We ran DFT (LDA) on BaPdAs (No. 187) and found that its mean density of states in a window of roughly ±0.2 eV centred on E_F is 0.635 states/eV per atom and its mean carrier speed at the Fermi energy is 4.428 10⁵ m/s.

When Sr2MnO3Cl (No. 129) is calculated with r²SCAN+U, the volume dependence of the magnetic moment, ∂ln m/∂ln V is 0.10 and the K is 59.6 GPa.